Formula; Symmetry; Functional; Result
Ge₃Si₈C; Cm; PET-OMAD-S (machine-learned potential); "cell volume V 473.3 Å³; number of formula units Z 2; volume per atom 19.72 Å³"
Cr3Si-type Nb₃Si; -; DFT (r2SCAN); unit cell volume (Z = 2) 132.5 Å³
CdPt₄PdSb; P4/mmm; optB86b-vdW; "cell volume V 122.6 Å³; number of formula units Z 1"
Sr₂PdAs₃; Fmmm; r²SCAN+rVV10; "cell volume 1172 Å³; number of atoms in the cell 48"
LuWN₃; P2₁/m; MS0; "volume of the unit cell (10 atoms) 147.8 Å³; volume per atom 14.78 Å³"
VW; Fd3̄m; hybrid DFT (HSE06); "volume of the unit cell (Z = 8) 231.1 Å³; volume per atom 14.45 Å³"
CsScH₂As₂O₈; P1̄; DFT (r2SCAN); "unit-cell volume 595.6 Å³; number of atoms in the cell 42; volume per atom 14.18 Å³"
Mg2HgF6; Pmn21; DFT (r2SCAN); "volume of the conventional unit cell 217.1 Å³; number of formula units Z 2"
BaAuSb; I4₁md; r²SCAN+rVV10; "cell volume 368.6 Å³; number of atoms in the cell 12; volume per atom 30.72 Å³"
Co₃AgAl₄; Im3̄m; DFT (PBEsol); "cell volume V 198.6 Å³; number of formula units Z 2"
MgZn₃O₄; P3m1; rigid-ion Morse (force field); "unit cell volume 93.88 Å³; number of formula units Z 1"
SnO₂; I4̄2d; DFT (r2SCAN); cell volume (12 atoms) 269.2 Å³